Computed values

PBEsol+DMFT gives a (010) slab of Mn6Ta5Hf (space group Cmmm, #65) (6.5 Å film) an electronic heat capacity coefficient γ of 58.15 mJ/(mol K²).
PBEsol+DMFT gives AuTiZr (space group I4mm, #107) an electronic heat capacity coefficient γ of 3.243 mJ/(mol K²).
r²SCAN gives Na3Y(CO3)3 (space group Ama2) a vibrational entropy (50 K) of 19 J/(mol K), a vibrational entropy (100 K) of 80 J/(mol K), a vibrational entropy (200 K) of 205 J/(mol K), a vibrational entropy (298 K) of 301 J/(mol K), a vibrational entropy (600 K) of 510 J/(mol K) and a vibrational entropy (1000 K) of 691 J/(mol K).
r²SCAN predicts that Rh2Pt4Cu3 (space group C2/m) has an energy above hull of 84 meV/atom, a cohesive energy of 5.08 eV/atom, a states at Fermi level of 1.08 per eV per atom, an unenhanced Sommerfeld coefficient of 23.04 mJ/(mol K²), a density of 15.7 g/cm³ and a formation energy with spin-orbit coupling of -0.049 eV/atom.
r²SCAN gives Ga2Sc (space group Imma, #74) a vibrational entropy (50 K) of 8.7 J/(mol K), a vibrational entropy (100 K) of 32.4 J/(mol K), a vibrational entropy (200 K) of 72.6 J/(mol K), a vibrational entropy (298 K) of 100.2 J/(mol K), a vibrational entropy (600 K) of 150.9 J/(mol K) and a vibrational entropy (1000 K) of 188.7 J/(mol K).
PBEsol+DMFT gives Mo2VTiN4 (space group P3m1, #156) an electronic heat capacity coefficient γ of 16.464 mJ/(mol K²).
r²SCAN predicts that CuFe5Hf6 (space group Immm, #71) has an energy above hull of 78 meV/atom, a cohesive energy of 5.57 eV/atom, a states at Fermi level of 0.43 per eV per atom, an unenhanced Sommerfeld coefficient of 12.1 mJ/(mol K²), a density of 12.48 g/cm³ and a formation energy with spin-orbit coupling of -0.131 eV/atom.
PBEsol+DMFT at 600 K with a fixed double counting gives V4CoNi3Te8 (space group Pm, #6) (double counting: fixed, bands: pbesol, kelvin: 600) a magnetic ions' share of the states at the poorer edge of the gap by DMFT, taken as 0 if there is no gap or a wide band sets it of 0.00 % and an electronic heat capacity coefficient by DMFT of 58 mJ/(mol K²).